Simulation summary

formula	theory	remark	result
film of AuSn4(010) (Ccce) on GeTe(100) (Fm-3m)	r2SCAN+rVV10	this method failed a lab check: work of separation	work per unit area to separate the interface into two free surfaces 0.55 J m⁻²
Re(0001)–ZnWO4(010) (wolframite type) interface	r2SCAN+rVV10	this method failed a lab check: a work of adhesion's change between two substrates	reversible work per unit area to separate the interface into two free surfaces 1.37 J m⁻²; work of adhesion (limited to the metal's work of cohesion) 1.37 J m⁻²; contact angle 125 deg
film of Hf3AlN(001) (Cmcm) on Hf5Ge3(10-10) (P63/mcm)	r2SCAN+rVV10	-	work per unit area to separate the interface into two free surfaces 3.22 J m⁻²; shortest distance across the interface 2.66 angstrom; Φ(Hf3AlN) − Φ(Hf5Ge3) 0.188 eV
film of NaCl(110) (Fm-3m) on CdZnTe2(100) (P-4m2) [zincblende (110)], lattice match 2	r2SCAN+rVV10	-	work per unit area to separate the interface into two free surfaces 0.207 J m⁻²; shortest distance across the interface 2.77 angstrom; interfacial dipole energy -0.467 eV
film of MnIr(110) (P4/mmm) on KMgH3(110) (Pm-3m)	r2SCAN+rVV10	this method failed a lab check: work of separation	work per unit area to separate the interface into two free surfaces 2.06 J m⁻²
film of Ti(0001) (P63/mmc) on Cu(111) (Fm-3m)	r2SCAN+rVV10	-	work per unit area to separate the interface into two free surfaces 4.08 J m⁻²; shortest distance across the interface 2.43 angstrom; Φ(Ti) − Φ(Cu) -0.217 eV
film of OsP2(101) (Pnnm) on LaOF(100) (P4/nmm), lattice match 2	r2SCAN+rVV10	-	work per unit area to separate the interface into two free surfaces 1.09 J m⁻²; shortest distance across the interface 1.64 angstrom; interfacial dipole energy 2.41 eV
C2/m Sr2Ru3O10(100) on P213 RhSi(111)	r2SCAN+rVV10	-	work per unit area to separate the interface into two free surfaces 2.80 J m⁻²; shortest distance across the interface 1.65 angstrom; Φ(Sr2Ru3O10) − Φ(RhSi) -0.806 eV
film of Sn(100) (I41/amd) on CaSc2O4(100) (Pnma)	r2SCAN+rVV10	this method failed a lab check: work of separation	work per unit area to separate the interface into two free surfaces 0.76 J m⁻²
film of ZnS(110) (F-43m) on LaCrO3(001) (Pnma)	r2SCAN+rVV10	-	work per unit area to separate the interface into two free surfaces 1.24 J m⁻²; shortest distance across the interface 2.01 angstrom; interfacial dipole energy 1.23 eV
film of CaMg2Sb2(0001) (P-3m1) on La3TaO7(110) (Cmcm)	r2SCAN+rVV10	-	work per unit area to separate the interface into two free surfaces 1.48 J m⁻²; shortest distance across the interface 1.98 angstrom; interfacial dipole energy 2.08 eV
Im-3m K(110) on F-43m SiC(110)	r2SCAN+rVV10	this method failed a lab check: work of separation	work per unit area to separate the interface into two free surfaces 1.02 J m⁻²
film of Fe3Al2Si4(010) (Cmcm) on Sb2Te3(0001) (R-3m)	r2SCAN+rVV10	this method failed a lab check: work of separation	work per unit area to separate the interface into two free surfaces 1.51 J m⁻²
film of Cr5B3(001) (I4/mcm) on VRh3(100) (Pm-3m)	r2SCAN+rVV10	-	work per unit area to separate the interface into two free surfaces 6.34 J m⁻²; shortest distance across the interface 2.27 angstrom; Φ(Cr5B3) − Φ(VRh3) 0.46 eV
film of Cu2SnTe3(010) (Imm2) on InGaSb2(112) (P-4m2) [zincblende (110)]	r2SCAN+rVV10	this method failed a lab check: work of separation	work per unit area to separate the interface into two free surfaces 0.92 J m⁻²
film of MoTe2(001) (P21/m) on MgS(100) (Fm-3m)	r2SCAN+rVV10	this method failed a lab check: work of separation	work per unit area to separate the interface into two free surfaces 0.283 J m⁻²
film of YSi(001) (Cmcm) on Cu3Au(100) (Pm-3m)	r2SCAN+rVV10	-	work per unit area to separate the interface into two free surfaces 2.59 J m⁻²; shortest distance across the interface 2.31 angstrom; Φ(YSi) − Φ(Cu3Au) -1.39 eV
P42/mnm RuO2(100) on P63/mmc Be(0001), fit 2	r2SCAN+rVV10	-	work per unit area to separate the interface into two free surfaces 5.68 J m⁻²; shortest distance across the interface 1.50 angstrom; Φ(RuO2) − Φ(Be) 0.340 eV
film of GaN(10-10) (P63mc) on Ba2BiSbO6(10-11) (R-3)	r2SCAN+rVV10	-	work per unit area to separate the interface into two free surfaces 1.61 J m⁻²; shortest distance across the interface 1.90 angstrom; interfacial dipole energy 2.33 eV
film of PtSe2(0001) (P-3m1) on Sn(100) (I41/amd)	r2SCAN+rVV10	-	work per unit area to separate the interface into two free surfaces 0.57 J m⁻²; shortest distance across the interface 2.90 angstrom; Φ(PtSe2) − Φ(Sn) 0.90 eV
F-43m GaAs(110) on Pmc21 AlGaN2(100) [wurtzite (11-20)]	r2SCAN+rVV10	-	work per unit area to separate the interface into two free surfaces 1.16 J m⁻²; shortest distance across the interface 1.93 angstrom; interfacial dipole energy 0.0521 eV
film of TiO2(110) (P42/mnm) on NaN3(01-12) (R-3m)	r2SCAN+rVV10	-	work per unit area to separate the interface into two free surfaces 0.583 J m⁻²; shortest distance across the interface 2.19 angstrom; interfacial dipole energy 1.63 eV
film of Ir4Si5(001) (P21/m) on ZnGeAs2(100) (I-42d)	r2SCAN+rVV10	this method failed a lab check: work of separation	work per unit area to separate the interface into two free surfaces 1.93 J m⁻²
film of IrO2(110) (P42/mnm) on LaSn3(110) (Pm-3m)	r2SCAN+rVV10	-	work per unit area to separate the interface into two free surfaces 2.89 J m⁻²; shortest distance across the interface 2.16 angstrom; Φ(IrO2) − Φ(LaSn3) 2.69 eV